First-principles data

Compound, Space group, System, Theory, Remark, Result
tetragonal K2NiO2, I4/mmm, "(001) slab, K-terminated, with O beneath, from the bulk band edges", r2SCAN+U, -, CBM depth below vacuum 1.11 eV
tetragonal HfZr3Pd, I4mm, -, r2SCAN, -, enthalpy of formation -0.27 eV atom⁻¹
AgBiGeTe3, Imm2, -, r2SCAN+rVV10, -, average volume per atom 28.2 Å³ per atom
Cd8SeTe7, P-4m2, -, PET-OMat-S (machine-learned potential), without LO-TO splitting, maximum zone-center phonon frequency (no LO-TO splitting) 156 cm-1
orthorhombic HfNiZn2, Cmcm, -, r2SCAN, -, Ni quadrupolar coupling constant C_Q (absolute value) 16.3 MHz; highest Ni NQR frequency 9.28 MHz
orthorhombic CuHg2AlTe4, Pmn21, "Al_Cu, under the most favorable growth conditions for the defect", r2SCAN+rVV10 with HSE06 band edges, further charges may be stable, E_form at the VBM (q = +2) -0.07 eV; E_form at the VBM (q = +1) 0.92 eV; E_form at the VBM (q = 0) 1.93 eV
tetragonal Bi2O2Te(103) on a B3 AlSb(110) substrate, -, -, r2SCAN+rVV10, -, work of separation W_sep 1.03 J/m2; minimum interfacial distance 1.75 Å; interface dipole potential step ΔV -0.479 eV
monoclinic FeSiB, C2/m, -, time-dependent r2SCAN, -, TDDFT principal electron energy-loss peak position 23.0 eV